Computed values

Within DFT-HSE06, BaVN3 (barium vanadium nitride) (Cmcm, #63) is found to have a calculated band gap of 0.29 eV. intermetallic Ca3Pt4In7 (C2/m, #12) was studied in DFT-r2SCAN, where its interband ε2 (3 eV) equals 8.1 and its interband ε2 (5 eV) equals 5.4.